Simulation summary

formula & symmetry & theory & result \\
\hline
TaBeAl & P6$_3$/mmc & DFT (r2SCAN) & heat of formation -0.2 eV atom⁻¹ \\
CaBiIn2O6 & R3 & DFT (r2SCAN) & CBM effective mass 0.68 m₀ \\